[r²SCAN+rVV10] 4H-SnS2 [P63mc]: unit cell volume = 138.3 Å³, number of atoms in the cell = 6
[r²SCAN+rVV10] FeSi3P5 [#1]: unit cell volume = 1131 Å³, number of formula units Z = 8
[BEEF-vdW] ferric selenite (Fe2(SeO3)3) [#176]: unit cell volume = 432.9 Å³, number of atoms in the cell = 28
[r²SCAN+D3(BJ)] Sc2SeSCl2 [#25]: unit cell volume = 142.5 Å³, number of atoms in the cell = 6
[r²SCAN] TiTaB2 [Amm2]: unit cell volume = 86.96 Å³, number of formula units Z = 2, volume per atom = 10.87 Å³
[r²SCAN] SrPtP2 [P2/m]: unit cell volume (Z = 1) = 86.86 Å³
[N12] ZnInPS [#160]: unit cell volume (hexagonal axes, Z = 3) = 268.5 Å³
[BLYP] TiCuZnAl [#47]: unit cell volume (4 atoms) = 61.25 Å³, volume per atom = 15.31 Å³